Calculated properties

PET-OMat-S (machine-learned potential) run on Sn2 Sr3 Zn2 in Immm finished: unit cell volume = 442.0 Å³, number of formula units Z = 2
OFR2 run on BaPtO₃ (barium platinate) in P6₃/mmc finished: unit cell volume (10 atoms) = 150.3 Å³
r²SCAN run on ordered NaTlAs₀.₇₅P₀.₂₅ in P1 finished: unit cell volume (12 atoms) = 335.0 Å³
PBEsol run on Co1 Fe1 Si1 Ti1 in P4₂/mmc finished: unit cell volume (8 atoms) = 90.87 Å³, volume per atom = 11.36 Å³
r²SCAN run on Ga8 Pd16 Ta1 Zr7 in Fm3̄m finished: unit cell volume (Z = 4) = 2097 Å³
PBE run on Rb3BiBr6 in R-3c finished: unit cell volume (hexagonal axes) = 2608 Å³, number of formula units Z = 6
MACE-MPA-0 (machine-learned potential) run on RuO₂ (ruthenium dioxide) in I4₁/amd finished: unit cell volume (12 atoms) = 150.1 Å³, volume per atom = 12.50 Å³
PBEsol run on Fe6 Si1 Zn1 in R3̄m finished: unit cell volume (hexagonal axes) = 263.7 Å³, number of formula units Z = 3
TM run on Cd5S4Se in I4/m finished: unit cell volume = 409.9 Å³, number of formula units Z = 2
r²SCAN run on ordered BiAl₀.₇₅Ga₀.₂₅O₃ in P1̄ finished: unit cell volume = 220.8 Å³, number of atoms in the cell = 20, volume per atom = 11.04 Å³
PBE run on rhombohedral perovskite cesium germanium chloride finished: unit cell volume (hexagonal axes) = 504.5 Å³, number of atoms in the cell = 15
r²SCAN+D3(BJ) run on Mo1 Re1 S2 Se2 in Pm finished: unit cell volume = 114.6 Å³, number of atoms in the cell = 6
r²SCAN run on As4 Be1 Cd1 Sn2 in I4̄2m finished: unit cell volume = 400.2 Å³, number of atoms in the cell = 16
r²SCAN run on Cs1 Hg1 Li1 Se2 in I4̄m2 finished: unit cell volume = 290.3 Å³, number of formula units Z = 2
r²SCAN run on Cr1 Rh1 Ti2 in P4/mmm finished: unit cell volume (4 atoms) = 57.64 Å³
TPSS run on alpha-beryllium sulfate finished: unit cell volume (Z = 2) = 148.6 Å³
LDA run on Co3 Ir1 in Imm2 finished: unit cell volume (Z = 2) = 88.41 Å³
LDA run on Mg3H4Si2O9 in P31m finished: unit cell volume (Z = 1) = 168.8 Å³
PBE+D3 run on Si3CO8 in C2 finished: unit cell volume (24 atoms) = 276.7 Å³, volume per atom = 11.53 Å³
r²SCAN run on BaGeO₃ (barium germanate) in P6₃/mmc finished: unit cell volume (10 atoms) = 140.8 Å³
r²SCAN run on Al3 C2 N1 in P6₃mc finished: unit cell volume = 128.0 Å³, number of atoms in the cell = 12
optB88-vdW run on BP in P63/mmc finished: unit cell volume = 65.00 Å³, number of formula units Z = 2
PBEsol run on Cr3NiAs4 in P-3m1 finished: unit cell volume (8 atoms) = 118.3 Å³, volume per atom = 14.79 Å³
HSE06 run on Ag1 Ge1 Y2 in Amm2 finished: unit cell volume (Z = 2) = 194.6 Å³, volume per atom = 24.32 Å³
r²SCAN run on Au3 La1 Pd2 in Imm2 finished: unit cell volume = 232.0 Å³, number of atoms in the cell = 12, volume per atom = 19.33 Å³
GFN1-xTB (tight binding) run on Mo1 W7 in P4̄m2 finished: unit cell volume = 142.4 Å³, number of formula units Z = 1, volume per atom = 17.80 Å³
PBE0 run on ZnTe (zinc telluride) in F4̄3m finished: unit cell volume (Z = 4) = 231.7 Å³
r²SCAN run on Ir1 O12 Y6 in R3̄ finished: unit cell volume (hexagonal axes) = 768.4 Å³, number of atoms in the cell = 57, volume per atom = 13.48 Å³
PBE run on rock-salt cesium chloride finished: unit cell volume (Z = 4) = 353.2 Å³
optB88-vdW run on MoZrTe4 in P-6m2 finished: unit cell volume (Z = 1) = 178.1 Å³, volume per atom = 29.68 Å³
r²SCAN run on Rh2In3Sb in Pn-3m finished: unit cell volume (Z = 2) = 252.8 Å³
r²SCAN run on Bi4 Hf3 Ni3 in I4̄3d finished: unit cell volume = 794.0 Å³, number of atoms in the cell = 40, volume per atom = 19.85 Å³